Calculated properties

DFT-PBE gives Pb4AuPd [#97] a unit cell volume of 307.2 Å³ and a number of formula units Z of 2.

PET-MAD-S 1.6 (machine-learned potential) gives ZrSr2CAs4 [#12] a unit cell volume of 347.7 Å³, a number of atoms in the cell of 16 and a volume per atom of 21.73 Å³.

DFT-PBEsol gives TaPt [Pmma] a unit cell volume (Z = 2) of 63.77 Å³.

DFT-r2SCAN predicts that Ga2BaSb [#99] has a unit cell volume of 119.8 Å³ and a number of formula units Z of 1.